1. FrLiI2 (P4/nmm): r2SCAN shifted to the HSE06 gap + SOC ordinary index no at 589 nm (E ⊥ c) 1.90, nc(589 nm) 1.88
2. trigonal TeSe2 (P-3m1, no. 164): r2SCAN+rVV10 ΔEf 0.00 eV atom⁻¹
3. monoclinic MoW2S4Te2 (Cm, no. 8), 2D form, 1 layer: SG4 computed minimum direct band gap 1.615 eV
4. hexagonal ordered Mg2RhSn0.5Ge0.5 (P-6m2, no. 187): DFT-HSE06 (remark: doubtful: it includes the strain energy of another functional's geometry) ΔEf -0.56 eV atom⁻¹
5. trigonal Ga2ZnPt2Y (P-3m1, no. 164): DFT-r2SCAN interband imaginary permittivity ε″ at 0.5 eV 86, interband imaginary permittivity ε″ at 0.75 eV 47, interband imaginary permittivity ε″ at 1 eV 21, interband imaginary permittivity ε″ at 1.25 eV 13, interband imaginary permittivity ε″ at 1.5 eV 14, interband imaginary permittivity ε″ at 2 eV 8.8
6. hexagonal Sn6Mn6Sc(10-11) (P6/mmm, no. 191), terminated by 2 Sn, with 3 Mn beneath: DFT-r2SCAN vacuum work function 4.35 eV
7. Hf2GaAl6 (C2/m): DFT-r2SCAN worst-axis resistivity scaling figure of merit ρ0 × λ 27.9 ×10⁻¹⁶ Ω m²
8. RbSrBiCl6 (P-31c): r2SCAN+rVV10 EFG Vzz (Rb) 0.83 ×10²¹ V/m², EFG asymmetry (Rb) 0.00, Rb quadrupolar coupling magnitude 2.69 MHz, maximum rubidium nuclear quadrupole resonance (NQR) frequency 1.34 MHz, EFG Vzz (Sr) 2.11 ×10²¹ V/m², EFG asymmetry (Sr) 0.00
9. La2ZnTiO6 (R-3): DFT-PBEsol lowest optical phonon frequency at Γ (imaginary shown as negative) -50.48 cm^-1, average high-frequency dielectric constant 5.716, n∞ (orientational average) 2.391, birefringence (ne − no) -0.083
10. 2H-molybdenum diselenide (P6_3/mmc, no. 194), Br atom occupying a Se lattice site: r2SCAN+rVV10 with HSE06 band edges ZPL energy for hole capture by the 0 charge state 1.03 eV, Franck–Condon relaxation energy on hole trapping by the 0 charge state 0.10 eV, average phonon energy for hole capture in charge state 0 26 meV, S (Huang–Rhys, lower bound) for h⁺ capture at q = 0 3.8, classical activation energy for non-radiative capture of a hole by the defect with charge 0 2.17 eV, photoluminescence peak energy for radiative recombination of a valence-band hole with the defect in charge state 0 0.93 eV
11. Ba2MgPd4Ga3 (P-4m2): DFT-r2SCAN number of electrons in occupied 5p states per Ba atom 5.9, EF-referenced center of mass of the occupied Ba 5p partial DOS -13.53 eV, number of electrons in occupied 4d states per Pd atom 9.4, EF-referenced center of mass of the occupied Pd 4d partial DOS -3.18 eV, number of electrons in occupied 4s states per Ga atom 1.4, EF-referenced center of mass of the occupied Ga 4s partial DOS -6.28 eV
12. tetragonal Ag2Cu7 (I4/mmm, no. 139): DFT-r2SCAN 400–700 nm absorption cross section per volume of a sphere in water in the small-particle limit 29 μm²/μm³, 700–1350 nm absorption cross section per volume of a sphere in water in the small-particle limit 1.1 μm²/μm³
13. rhombohedral CaSb2Te4 (R-3m, no. 166), valence-band holes: HSE06 + SOC Seebeck coefficient α for a doping density of 1e+19/cm³ at 900 K 334 μV K⁻¹, Seebeck coefficient α for a doping density of 1e+20/cm³ at 900 K 178 μV K⁻¹, Seebeck coefficient α for a doping density of 1e+21/cm³ at 900 K 88 μV K⁻¹
14. monoclinic Ra2OIF (C2/m, no. 12): DFT-HSE06 computed minimum direct band gap 3.97 eV, computed electronic band gap Eg with SOC included 3.70 eV, computed Eg^dir (with SOC) 3.91 eV
15. Hg2CrAl3O8 (R-3m): PBEsol+U largest single-site spin moment (m_max) 2.739 μ_B
16. PtTi3S8 (R-3m): r2SCAN+rVV10 V/N 19.8 Å^3/atom